According to HSE06, CaAgTi(PO4)3 (#161) has a maximum absolute site-projected moment within Ag spheres of 0.89 μ_B and a maximum absolute site-projected moment within O spheres of 0.12 μ_B.
According to HSE06, CrNbO4 (#119) has a maximum absolute site-projected moment within Cr spheres of 2.47 μ_B.
At the HSE06 level, Ba2GdUO6 (Fm-3m) shows a maximum absolute site-projected moment within Gd spheres of 6.84 μ_B and a maximum absolute site-projected moment within U spheres of 0.87 μ_B.
At the HSE06 level, Ta12O29(AsO4) (#5) shows a maximum absolute site-projected moment within O spheres of 0.46 μ_B.
According to HSE06, Cr2AmF12 (P-1) has a maximum absolute site-projected moment within Am spheres of 4.56 μ_B and a maximum absolute site-projected moment within Cr spheres of 1.54 μ_B.
At the HSE06 level, Cu3GaV4O14 (P1) shows a maximum absolute site-projected moment within Cu spheres of 0.74 μ_B, a maximum absolute site-projected moment within V spheres of 0.41 μ_B and a maximum absolute site-projected moment within O spheres of 0.12 μ_B.
According to HSE06, Ca2ScIrO6 (#12) has a maximum absolute site-projected moment within Ir spheres of 0.92 μ_B and a maximum absolute site-projected moment within O spheres of 0.15 μ_B.
At the HSE06 level, SrF3 (#63) shows a maximum absolute site-projected moment within F spheres of 0.47 μ_B.